First-principles data

[DFT-r2SCAN] Na2LiNpCl8 (P2/m), 237Np Mössbauer spectrum: Np isomer shift relative to NpAl₂ = -25 mm/s
[r²SCAN+rVV10] Li2ScNpTe4 (P2/m), 237Np Mössbauer spectrum: Np isomer shift relative to NpAl₂ = 22 mm/s
[DFT-r2SCAN] cubic NpN₂ (#225), 237Np Mössbauer spectrum: Np isomer shift relative to NpAl₂ = -39 mm/s